{"formula": "Hf3ZrCN3", "sg": "Pm-3m, #221", "xc": "SG4", "cell volume (8 atoms) [Å³]": 93.16, "volume per atom [Å³]": 11.65}
{"formula": "VRuAuZn", "sg": "F-43m, #216", "xc": "MACE-MPA-0 (machine-learned potential)", "cell volume [Å³]": 233.8, "number of atoms in the cell": 16, "volume per atom [Å³]": 14.61}
{"formula": "Hf2ZrS6", "sg": "C2/m, #12", "xc": "PBE+D3(BJ)", "cell volume (Z = 2) [Å³]": 388.8}
{"formula": "ScNi4Si", "sg": "Cccm, #66", "xc": "r²SCAN", "cell volume [Å³]": 300.2, "number of formula units Z": 4, "volume per atom [Å³]": 12.51}